Simulation summary

Crystal; Space group; System; Theory; Isomer shift against NpAl2 (Np) [mm/s]
Pb2NpTeO8; P21/c; 237Np Mössbauer spectrum; r2SCAN; -56
orthorhombic TaNpCsO6; Imma, no. 74; recoil-free γ-ray resonance absorption by neptunium-237; r2SCAN; -63